Calculated properties

crystal, symmetry, functional, result
CsPbICl2, P4/mmm, PBE+D3(BJ), unit cell volume (Z = 1) 203.5 Å³
Si2GeC, P-4m2, PET-MAD-S 1.6 (machine-learned potential), unit cell volume 59.80 Å³; number of atoms in the cell 4
ordered GaAs0.75P0.25, P-43m, PBE, unit cell volume (8 atoms) 183.8 Å³
TiGaSb, Fdd2, MACE-MPA-0 (machine-learned potential), unit cell volume 433.3 Å³; number of atoms in the cell 24
Ni3O4, C2/m, r2SCAN+U, unit cell volume 273.6 Å³; number of atoms in the cell 28; volume per atom 9.770 Å³
BaRh2Zn3, P6/mmm, r2SCAN, unit cell volume (6 atoms) 113.2 Å³
WSTe, R3m, PBE+D3(BJ), "unit cell volume (hexagonal axes, Z = 3) 183.1 Å³"
SrMgZn2H8, Cmmm, PBEsol, unit cell volume (Z = 2) 258.5 Å³; volume per atom 10.77 Å³